With PET-MAD-S 1.6 (machine-learned potential), we obtain for W3Mo in P2/m a conventional cell volume (4 atoms) of 63.50 Å³.

Calculations on ZrSnSe4 in C2/m with PBE+D3(BJ) yield a conventional cell volume (Z = 2) of 302.5 Å³ and a volume per atom of 25.21 Å³.

Calculations on In3B4N4P3 in R3m with rev-vdW-DF2 yield a conventional cell volume (hexagonal axes) of 538.9 Å³, a number of atoms in the cell of 42 and a volume per atom of 12.83 Å³.

Calculations on RaCd2As2 in P-3m1 with r2SCAN meta-GGA yield a conventional cell volume (Z = 1) of 144.2 Å³.

Calculations on NaO in P-6m2 with DFT (PBEsol) yield a conventional cell volume (4 atoms) of 50.59 Å³.

With HSE06 hybrid DFT, we obtain for BaCa2P2 in P-3m1 a conventional cell volume (Z = 1) of 154.2 Å³.

Calculations on CoFe8 in I4/mmm with HSE06 hybrid DFT yield a conventional cell volume (Z = 2) of 177.9 Å³.

Calculations on Na2ZnSnO4 in C2/m with MACE-MPA-0+D3(BJ) (machine-learned potential) yield a conventional cell volume (Z = 2) of 185.1 Å³.